Computed values

Q: What does DFT-r2SCAN give for intermetallic La<sub>2</sub>Cu<sub>4</sub>Zn<sub>3</sub>In in P-4m2?
A: The mean Bader charge (La) is 1.52 e, the mean Bader charge (Cu) is -0.55 e, the mean Bader charge (Zn) is -0.22 e and the mean Bader charge (In) is -0.17 e.

Q: What does r2SCAN's bands fitted to HSE06's (with spin-orbit coupling) give for Cu<sub>2</sub>CdSiS<sub>4</sub> in I-42m (temperature: 600, bands: hse06, doping: 21)?
A: The band gap of the bands used, in HSE06 with spin-orbit coupling, negative for an overlap is 2.29 eV.

Q: What does HSE06 with spin–orbit coupling give for holes in barium zinc fluoride Ba<sub>4</sub>Zn<sub>3</sub>F<sub>14</sub> in P-62m (remark: The holes are so heavy that they may hop rather than move in bands, which the calculation assumes)?
A: The highest power factor over relaxation time (300 K) is 3.1 ×10¹⁰ W/(m K² s), the highest power factor over relaxation time (600 K) is 6.7 ×10¹⁰ W/(m K² s) and the highest power factor over relaxation time (900 K) is 7.9 ×10¹⁰ W/(m K² s).

Task: estimate the r2SCAN with HSE06's shift result for amorphous germanium-antimony-selenium (13 at.% Ge, 57 at.% Sb and 30 at.% Se) (remark: a learned potential made the glass; this method failed a lab check: Tauc gap, between like materials).
Answer: computed Tauc gap 0.351 eV

Task: estimate the DFT-r2SCAN result for the strontium gallium germanide Sr<sub>4</sub>Ga<sub>3</sub>Ge in Pmm2.
Answer: shear modulus 22 GPa and Young's modulus 55 GPa

Task: estimate the DFT-r2SCAN result for the lanthanum manganese palladium arsenide La<sub>2</sub>MnPd<sub>3</sub>As<sub>4</sub> in P-4m2.
Answer: log moment slope with log volume 0.47

Task: estimate the SevenNet-0 (machine-learned potential) result for the thallium indium chloride TlInCl<sub>3</sub> in R3.
Answer: lowest optical phonon at the zone centre (negative if imaginary) 24.71 cm⁻¹

Q: What does DFT-r2SCAN give for the vanadium molybdenum arsenide VMoAs<sub>2</sub> in Pmc2<sub>1</sub>?
A: The bulk modulus is 131 GPa.

Q: What does r2SCAN+U give for the calcium nickel oxide Ca<sub>4</sub>NiO<sub>6</sub> in R-3c?
A: The bulk over shear modulus is 1.73, the longitudinal sound speed is 7.47 km/s, the transverse sound speed is 4.27 km/s, the mean sound speed is 4.74 km/s, the Debye temperature is 616 K and the minimum lattice thermal conductivity is 1.7 W/(m K).

Q: What does OFR2 give for lacunar spinel GaV<sub>4</sub>Se<sub>8</sub> in F-43m?
A: The spin moment of V is 1.18 μB.

Q: What does DFT-r2SCAN give for Ti3Nb2Sn in Cmmm?
A: The mean Bader charge (Ti) is 0.85 e, the mean Bader charge (Nb) is -0.63 e and the mean Bader charge (Sn) is -1.29 e.

Q: What does r2SCAN+U give for MnSb<sub>2</sub>O<sub>4</sub> in P4<sub>2</sub>/mbc?
A: The electron mass (in the ab plane) is 1.1 m_e and the electron mass (along c) is 1.3 m_e.